DFT results

DFT-r2SCAN predicts that Sr₃Ga₂O₆ (space group Pbcn, orthorhombic) has a formation enthalpy of -2.57 eV atom⁻¹.

DFT-r2SCAN gives VCoB₃ (space group Cmcm, orthorhombic) an imaginary dielectric function ε2 (interband only) at 0.5 eV of 45, an imaginary dielectric function ε2 (interband only) at 0.75 eV of 46, an imaginary dielectric function ε2 (interband only) at 1 eV of 33, an imaginary dielectric function ε2 (interband only) at 1.25 eV of 29, an imaginary dielectric function ε2 (interband only) at 1.5 eV of 33 and an imaginary dielectric function ε2 (interband only) at 2 eV of 24.

r²SCAN+rVV10 predicts that LaYSe₃ (space group Pmmn, orthorhombic) has a m*h,b of 0.20 m₀, a hole effective mass along a of 3.4 m₀ and a hole effective mass along [001] of 5.9 m₀.

DFT-r2SCAN predicts that Nb3Au (space group Pm-3n) (+1.5% uniaxial strain along [001]) has a theoretical density of 11.06 g/cm3, a mean nearest-neighbor separation of 2.679 Å, a minimum first-shell distance around Au of 2.908 Å, a maximum distance from Au to its first-shell neighbors of 2.944 Å and an average strain perpendicular to the loading direction of -0.362 %.

DFT-r2SCAN predicts that a (0001) slab of CaAg₂(CO₃)₂ (space group R-3, rhombohedral) (outermost layer Ag, subsurface CO₃) has a height of occupied surface states above the valence-band maximum (VBM) of 0.31 eV and a directionally averaged tensile surface stress of -1.3 N/m.

DFT-HSE06 gives KCdNiCl6 (space group C2) a theoretical Eg (direct) of 1.53 eV.

DFT-r2SCAN predicts that SrZnCdF₆ (space group P312, trigonal) (+1% isotropic strain within the (0001) plane) has an εs of 8.3.

r²SCAN+U gives YCrTiO₅ (space group Pbam, orthorhombic) (T/K = 300) a frequency at which the normalised accumulated lattice thermal conductivity reaches 50% of 74 cm-1 and a frequency at which the normalised accumulated lattice thermal conductivity reaches 90% of 273 cm-1.